First-principles data

At the DFT-PBEsol level, Ag2GeS3 in P1, #1 shows a volume of the conventional unit cell of 263.5 Å³ and a number of atoms in the cell of 12.